Calculated properties

PET-OMat-S (machine-learned potential) predicts that LiZrCoPb (P4/nmm, #129) has an energy difference ΔE with respect to the F-43m ordered configuration of 117.2 meV per atom.